Simulation summary

orthorhombic LaRu₆Sc₅ (space group Immm)
functional: r2SCAN
average interband dielectric loss factor ε″ over the 800–2500 nm band: 48

cubic AlTi₇ (space group Fm3̄m)
functional: r2SCAN
average interband dielectric loss factor ε″ over the 800–2500 nm band: 42